First-principles data

Crystal	Symmetry	System	Method	ε_s
Zn4OS3	Pmn21, No. 31	-	r²SCAN	9.1
Mg4TaNbN6	Cm	at 2.5 GPa	PBEsol	35.9
germanium diiodide	R-3m, No. 166	-	r²SCAN and r²SCAN+rVV10	37.6
rubidium zinc phosphate	P21, No. 4	-	r²SCAN	7.2